First-principles data

Formula	Space group	Functional	Remark	Result
Al4CdY	Immm, orthorhombic	DFT (PBEsol)	-	cell volume (Z = 2) 233.3 Å³; volume per atom 19.44 Å³
H3Nb2S6Ta	Cm, monoclinic	r2SCAN+D3(BJ)	-	unit cell volume 359.6 Å³; number of formula units Z 2; volume per atom 14.99 Å³
MoSi4V2W	Pmm2, orthorhombic	hybrid DFT (HSE06)	doubtful: it relaxed to a cell whose proportions differ from the given one's by over 8%	cell volume V 110.8 Å³; number of formula units Z 1; volume per atom 13.85 Å³
Mn2S4Zn	Fd-3m, cubic	DFT (r2SCAN)	-	unit cell volume (56 atoms) 1034 Å³